Computed values

amorphous Hf75Mg25 oxide by r2SCAN+rVV10 (remark: a learned potential made the glass) => vibrational entropy (300 K) 2.37 k_B per atom, ZPE 68.3 meV atom⁻¹
orthorhombic SrNiBi3 (Pmn2_1, no. 31) by r2SCAN+rVV10 => E_hull 79 meV atom⁻¹, cohesive energy 3.26 eV per atom, electronic DOS g(EF) 0.51 per eV per atom, Sommerfeld parameter γ from the bare DOS at EF 6.05 mJ/(mol K²), density ρ 9.24 g/cc, DFT+SOC formation energy -0.334 eV per atom